First-principles data

[r2SCAN+SOC] La₂CoNi₃As₄ in P4̄m2: spin magnetisation = 0.11 T
[r2SCAN meta-GGA] MgBeSn₂P₄ in I4̄: rms displacement at 298 K (Mg, c) = 0.102 Å, rms displacement at 298 K (Mg, perpendicular to c) = 0.101 Å, rms displacement at 298 K (Be, c) = 0.101 Å, rms displacement at 298 K (Be, perpendicular to c) = 0.101 Å, rms displacement at 298 K (Sn, c) = 0.088 Å, rms displacement at 298 K (Sn, perpendicular to c) = 0.089 Å
[PET-OMat-S (machine-learned potential)] CaAgIn5 in P4/mmm: lowest optical phonon at the zone centre (negative if imaginary) = 43.18 cm⁻¹
[r2SCAN meta-GGA] La₃Ir₃Zn₂ in Cmcm: nearest neighbours (Ir–Zn) = 2.57 Å, nearest neighbours (La–Ir) = 2.91 Å